DFT-PBEsol predicts that Co4PdNi [P3m1, trigonal] (remark: another spin order may be lower) has a total magnetic moment of 7.54 μB/formula unit.
DFT-r2SCAN gives Ba7B4S13 [C2/c, monoclinic] a total magnetic moment of 0.00 μB/formula unit.